Ta2Pd3Pt2 in C2/m was studied in r²SCAN, where its modulus of rigidity equals 91.2 GPa, its Young's modulus equals 244 GPa, its Poisson's ratio equals 0.34, its volumetric mass density equals 16.4 g/cc, its hydrostatic bulk modulus equals 249 GPa and its elastic anisotropy index Aᵁ equals 0.79.
Cs₃Tl₃CdBr₈ in R3̄m was studied in r2SCAN+rVV10, where its me* in the ab plane equals 0.80 m0 and its me* along c equals 0.85 m0.
Within GGA-PBEsol, Zr3N in P6322 is found to have a mean atomic volume of 18 Å^3/atom.
Within r2SCAN shifted to the HSE06 gap, wurtz-stannite Cu₂MnSiS₄ is found to have a threshold energy for direct absorption of 1 per micrometer of 3.18 eV, a calculated absorption onset energy minus bandgap of 0.30 eV, a threshold energy for direct absorption of 10 per micrometer of 3.57 eV, an α_dir(589 nm) of 0.00 per μm and a η_max of an ideal 0.5 μm thick solar cell (direct transitions only) of 3.4 %.